| Compound | Symmetry | Method | Remark | Result |
|---|---|---|---|---|
| Na3RuO4 | C2/m | DFT (r2SCAN) | - | C46 -0.1 GPa |
| MgAg2Sn | P4/mmm | DFT (r2SCAN) | - | C11 75.2 GPa; C12 65.9 GPa; C13 68.5 GPa; C33 101 GPa; C44 38.7 GPa; C66 14.8 GPa |
| stenonite (Sr2Al(CO3)F5) | - | DFT (r2SCAN) | - | C46 2.1 GPa |
| HfIr2Zn | P4/mmm | DFT (r2SCAN) | elastically unstable | C11 214 GPa; C12 308 GPa; C13 154 GPa; C33 389 GPa; C44 101 GPa; C66 132 GPa |
| Cs2Rb3IO6 | C2/m | DFT (r2SCAN) | - | C11 67.5 GPa; C12 31.4 GPa; C13 23.2 GPa; C22 67.0 GPa; C23 13.2 GPa; C33 80.3 GPa |
| Hf2Ti3Rh | R-3m | DFT (r2SCAN) | - | C11 210 GPa; C12 91.8 GPa; C13 100 GPa; C33 231 GPa; C44 44.2 GPa; C14 9.4 GPa |
| Sc4Ir2Ag | R-3m | DFT (r2SCAN) | - | C11 170 GPa; C12 95.4 GPa; C13 94.5 GPa; C33 170 GPa; C44 51.1 GPa; C14 13.2 GPa |
| Mn3OF5 | C2/m | r2SCAN+U | - | C44 26.9 GPa; C55 66.9 GPa; C66 18.2 GPa; C15 -8.6 GPa; C25 30.8 GPa; C35 -8.4 GPa |
| Ba2SnAsP | P21/m | r2SCAN+rVV10 | - | C44 4.8 GPa; C55 19.8 GPa; C66 7.0 GPa; C15 7.1 GPa; C25 8.2 GPa; C35 7.4 GPa |
| BN | P-6m2 | r2SCAN+rVV10 | - | C11 931 GPa; C12 205 GPa; C13 -0.9 GPa; C33 38.1 GPa; C44 6.5 GPa |
| C16H12O2 | P21 | r2SCAN+rVV10 | - | C44 10.6 GPa; C55 4.3 GPa; C66 3.3 GPa; C15 -0.3 GPa; C25 -0.7 GPa; C35 -1.1 GPa |
| Sr2ZnBi2 | Ibam | r2SCAN+rVV10 | - | C44 14.2 GPa; C55 21.6 GPa; C66 17.5 GPa |
| Nb5Cr4Ru | P4/mmm | DFT (r2SCAN) | - | C11 359 GPa; C12 118 GPa; C13 119 GPa; C33 361 GPa; C44 38.0 GPa; C66 49.0 GPa |
| ZnMn3F8 | C222 | r2SCAN+U | - | C11 57.8 GPa; C12 33.3 GPa; C13 43.1 GPa; C22 69.5 GPa; C23 37.9 GPa; C33 114 GPa |
| C14H10CdN6S2 | P-1 | r2SCAN+rVV10 | - | C44 6.6 GPa; C55 10.3 GPa; C66 12.6 GPa; C14 2.3 GPa; C15 -7.0 GPa; C16 -8.2 GPa |
| Y2Mn2Ge2C | C2/m | DFT (r2SCAN) | - | C44 87.7 GPa; C55 68.3 GPa; C66 62.5 GPa; C15 8.8 GPa; C25 8.7 GPa; C35 -14.2 GPa |